First-principles data

Task: estimate the r2SCAN with HSE06 band edges result for La5Si3 in contact with silicon(001), with Ir segregated at the interface (remark: this method failed its lab check).
Answer: electron barrier 0.44 eV and hole barrier 0.68 eV

Q: What does r2SCANh give for CsK(ClO4)2 in P21/m?
A: The calculated least direct gap is 7.60 eV, the calculated band gap with spin-orbit coupling is 7.60 eV, the density is 2.97 g/cm³ and the energy above competing phases is 50 meV/atom.

Q: What does HSE06 hybrid DFT give for the Si_{Y}-Al_{Y} complex in cubic Y2O3 (remark: some electrons of Al_Y–Si_Y(-2) may be the host's own; some electrons of Si_Y(-2) may be the host's own)?
A: The binding energy (positive if they attract) (Fermi level at the conduction band's bottom) is 0.17 eV.

Task: estimate the r2SCAN meta-GGA result for Fe2AlSi in #221.
Answer: unscreened plasma energy of free electrons 4.96 eV, sunlight absorbed by an opaque piece 50 %, daylight through a 10 nm film 26 % and mean interband ε2 from 800 to 2500 nm 6.7

Task: estimate the r2SCAN meta-GGA result for FrLa(CO3)2 in #15.
Answer: nearest neighbours (C–O) 1.27 Å, nearest neighbours (La–O) 2.47 Å and nearest neighbours (Fr–O) 3.08 Å

Task: estimate the HSE06 hybrid DFT result for a (210)-oriented Mg3NF3 surface in #221 (terminated by half a layer of MgF2, with Mg2NF beneath, from the bulk band edges).
Answer: surface ionization energy 6.40 eV

Task: estimate the RPBE result for a (103)-oriented LaCu2Al5 surface in #71.
Answer: adsorption energy of H by RPBE -0.11 eV

Task: estimate the HSE06 hybrid DFT result for the V_{Ge}-Si_{Ge} complex in alpha-quartz GeO2 in #152 (remark: Si_Ge–v_Ge(-4) may not be converged; Si_Ge–v_Ge can rearrange into a lower defect).
Answer: net spin moment (charge -4) 0 μB

Task: estimate the r2SCAN meta-GGA result for Ti2CuAl in P4/mmm.
Answer: electrons per atom (filled shells, Ti 3d) 3.0, band centre from the Fermi level (filled shells, Ti 3d) -1.61 eV, electrons per atom (filled shells, Cu 3d) 9.6, band centre from the Fermi level (filled shells, Cu 3d) -3.34 eV, electrons per atom (filled shells, Al 3p) 2.6 and band centre from the Fermi level (filled shells, Al 3p) -2.77 eV

Task: estimate the r2SCAN meta-GGA result for CsLa(NH2)4 in Cc.
Answer: distance to the next valence band 0.00 eV

Task: estimate the r2SCAN meta-GGA result for Y2Ru5GeB2 in P4/mbm.
Answer: reflectance (450 nm) 42 %, reflectance (550 nm) 41 %, reflectance (633 nm) 44 % and reflectance (650 nm) 45 %

Task: estimate the r2SCAN meta-GGA result for ZrV2 in P63/mmc.
Answer: mean field temperature 441 K, Curie Weiss temperature -173 K and magnon bandwidth 361 meV

Q: What does r2SCAN shifted to the HSE06 gap give for FrTaF6 in R-3?
A: The refractive index at 589 nm (across c) is 1.51 and the refractive index at 589 nm (along c) is 1.53.

Task: estimate the DFT-LDA result for a (110)-oriented TiPdCuIn surface in #216 (t_film = 4.4 Å).
Answer: work function 4.41 eV

Task: estimate the r2SCAN+rVV10 and r2SCAN result for SbP5 in #8.
Answer: electron Frohlich coupling 0.104, electron polaron binding 1.6 meV, hole Frohlich coupling 0.142, hole polaron binding 2.3 meV, hole polaron mass 1.4 m_e and mean longitudinal polar phonon 16 meV

Q: What does r2SCAN meta-GGA give for CaY2IrO6 in #14?
A: The mean spins with what they induce (Ir) is 1 μB.

Q: What does r2SCAN meta-GGA give for La6PdZn5 in #65?
A: The permittivity at 633 nm (ε1) is -3.8 and the permittivity at 633 nm (ε2) is 20.

Q: What does r2SCAN meta-GGA give for amorphous aluminum germanium oxide (Al0.59Ge0.41O1.705) (remark: a learned potential made the glass)?
A: The static dielectric constant is 8.623.

Task: estimate the r2SCAN+rVV10 result for ZrTaTe4 in #164.
Answer: reflectance (450 nm) 26 %, reflectance (550 nm) 30 %, reflectance (633 nm) 43 % and reflectance (650 nm) 44 %

Task: estimate the r2SCAN+rVV10 with HSE06 band edges result for Zr on Sc's site in ScInTe3 in Cmc21.
Answer: unpaired electrons (charge +1) 0.00 and unpaired electrons (charge 0) 1

Q: What does r2SCAN meta-GGA give for ordered Mg0.75Zn0.25O in #123 (at T = 300 K)?
A: The lattice thermal conductivity is 20 W/(m K), the isotopically pure lattice thermal conductivity is 21 W/(m K), the lattice thermal conductivity in 100 nm grains is 10 W/(m K), the lattice thermal diffusivity is 5.9 mm²/s, the isochoric heat capacity is 3.38 MJ/(m³ K) and the heat capacity weighted anharmonic linewidth percent of frequency is 1.5.

Task: estimate the r2SCAN meta-GGA result for BaHfS3 in #167.
Answer: electron density of states mass 1.1 m_e, effective density of conduction states at 300 K 2.9e+19 per cm³, distance to the next conduction band 0.00 eV, hole mass 1.3 m_e, hole density of states mass 3.3 m_e and effective density of valence states at 300 K 1.5e+20 per cm³

Q: What does r2SCAN meta-GGA give for a (101)-oriented Ta3W surface in #71 (terminated by half a layer of W, with Ta beneath)?
A: The outer atoms move out from slab middle (W) is -0.28 Å.

Q: What does HSE06 hybrid DFT give for ZrIrPtAu in #47?
A: The lowest optical phonon at the zone centre (negative if imaginary) is 106.8 cm⁻¹.

Q: What does r2SCAN meta-GGA give for Y6CrGe2S14 in #1?
A: The largest spin moment within a sphere is 3.28 μB.

Q: What does r2SCAN meta-GGA give for CaMnBeAs2 in #156?
A: The volume is 19.7 Å³ per atom.

Q: What does r2SCAN meta-GGA give for V2C in #164?
A: The product of λ and the phonons' mean square energy in r2SCAN, with any correction for spin-orbit coupling is 252 meV² and the logarithmic mean energy of the phonons that couple is 25.8 meV.

Task: estimate the r2SCAN+rVV10 result for C12H12Br2CdN2 in #15.
Answer: shear modulus 7.0 GPa, Young's modulus 18.5 GPa, Poisson ratio 0.32, density 2.36 g/cm³, hydrostatic bulk modulus 16.1 GPa and universal anisotropy index 2.8

Task: estimate the HSE06 hybrid DFT result for O vacancy in LiNbO2 in P63/mmc.
Answer: transition level above valence band (0/-1) 1.74 eV, transition level below conduction band (0/-1) 0.67 eV and transition level above valence band (-1/-2) 2.31 eV

Q: What does DFT (PBEsol) give for LiAg4Br5 in #87?
A: The lowest optical phonon at the zone centre (negative if imaginary) is 34.88 cm⁻¹.

Task: estimate the r2SCAN meta-GGA result for ordered YIn0.5Ga0.5 in #123.
Answer: colour CIELAB (L*) 79, colour CIELAB (a*) 1, colour CIELAB (b*) -2 and colour CIELAB (C*) 2

Q: What does PET-OMat-S (machine-learned potential) give for AgRh3Cu6 in #6?
A: The volume is 13.3 Å³ per atom.